Simulation summary

compound; space group; theory; remark; result
Co8O16As3; C2/m, No. 12; HSE06; -; largest absolute integrated magnetization in any Co atomic sphere 2.65 μB
Zn2Sn2Se3Te; C2, No. 5; r2SCAN; doubtful: it relaxed to a cell whose proportions differ from the given one's by over 8%; bulk modulus B_0 28 GPa
GaZn2PN4; I-4, No. 82; HSE06; -; "calculated E_g^dir 4.41 eV; calculated energy gap including spin-orbit interaction 3.87 eV"
Cs3Mn2O4; P21/c; HSE06; -; largest absolute integrated magnetization in any Mn atomic sphere 3.92 μB